DFT results

- Mn6ZnGaSn4 (P6/mmm): MACE-MPA-0 (machine-learned potential) VRH shear modulus G 43.85 GPa, polycrystalline Young's modulus (Hill) 108.4 GPa, single-crystal elastic constant C11 113.4 GPa, single-crystal elastic constant C12 47.46 GPa, single-crystal elastic constant C13 32.20 GPa, single-crystal elastic constant C33 168.4 GPa
- Li4Na2PSb (Pmm2): PET-MAD-S 1.6 (machine-learned potential) VRH shear modulus G 19.93 GPa, polycrystalline Young's modulus (Hill) 46.79 GPa, Poisson's ratio (Voigt–Reuss–Hill average) 0.174, polycrystalline longitudinal sound velocity 4.681 km s⁻¹, shear sound speed (polycrystalline) 2.942 km s⁻¹, Debye temperature from elastic wave velocities 352.8 K
- GeSiTaZr (Pmmm): MACE-MPA-0 (machine-learned potential) VRH shear modulus G 55.86 GPa, polycrystalline Young's modulus (Hill) 148.8 GPa, Poisson's ratio (Voigt–Reuss–Hill average) 0.332, polycrystalline longitudinal sound velocity 5.009 km s⁻¹, shear sound speed (polycrystalline) 2.514 km s⁻¹, Debye temperature from elastic wave velocities 323.2 K
- Cs2IrKO6 (Fm-3m): DFT (r2SCAN) VRH shear modulus G 21.09 GPa, polycrystalline Young's modulus (Hill) 53.99 GPa, single-crystal elastic constant C11 81.93 GPa, single-crystal elastic constant C12 20.39 GPa, single-crystal elastic constant C44 16.31 GPa
- Rh2NiInB (P4/mmm): DFT (r2SCAN) VRH shear modulus G 89.06 GPa, polycrystalline Young's modulus (Hill) 233.3 GPa, single-crystal elastic constant C11 387.9 GPa, single-crystal elastic constant C12 127.8 GPa, single-crystal elastic constant C13 116.9 GPa, single-crystal elastic constant C33 346.3 GPa
- GeSi8C (R3m), on the lattice of SnSi8C: PET-MAD-S 1.6 (machine-learned potential) VRH shear modulus G 55.53 GPa, polycrystalline Young's modulus (Hill) 133.6 GPa, single-crystal elastic constant C11 143.1 GPa, single-crystal elastic constant C12 43.45 GPa, single-crystal elastic constant C13 28.73 GPa, single-crystal elastic constant C33 189.5 GPa
- HNaTe (P2_1/m): DFT (PBEsol) VRH shear modulus G 4.52 GPa, polycrystalline Young's modulus (Hill) 12.41 GPa, Poisson's ratio (Voigt–Reuss–Hill average) 0.373, polycrystalline longitudinal sound velocity 2.479 km s⁻¹, shear sound speed (polycrystalline) 1.114 km s⁻¹
- L12 Au3Cu: MACE-MPA-0 (machine-learned potential) VRH shear modulus G 28.47 GPa, polycrystalline Young's modulus (Hill) 79.77 GPa, single-crystal elastic constant C11 158.8 GPa, single-crystal elastic constant C12 121.6 GPa, single-crystal elastic constant C44 37.91 GPa, Poisson's ratio (Voigt–Reuss–Hill average) 0.401